Computed values

Compound & Space group & Theory & Unit-cell volume (Z = 4) [Å³] \\
\hline
BiGaMg & F$\bar{4}$3m & DFT (r2SCAN) & 319.4 \\